{"formula": "YSiTe3", "sg": "P-31m, #162", "case": "at a temperature of 600 K", "xc": "r2SCAN+rVV10", "median group speed of heat-carrying modes in the direction of best heat conduction [km/s]": 1.5, "median relaxation time τ of the heat carriers in the direction of maximum thermal conductivity [ps]": 11}